With DFT (r2SCAN), we obtain for the (010) surface of Cd2ZnTe3 (space group Cc) (13.5 Å film) a surface electron affinity of 3.74 eV.